Compound	Symmetry	Functional	Result
Be6CoNi	P4/mmm	r2SCAN	volume of the unit cell (Z = 1) 66.64 Å³; volume per atom 8.330 Å³
1T-TiSe2	P-3m1	PBE+D3(BJ)	unit cell volume (3 atoms) 61.60 Å³; volume per atom 20.53 Å³
B3Mo2	Imm2	PET-OMat-S (machine-learned potential)	conventional cell volume (Z = 2) 97.45 Å³
CuInLa4	C2/c	r2SCAN	unit-cell volume (Z = 4) 738.7 Å³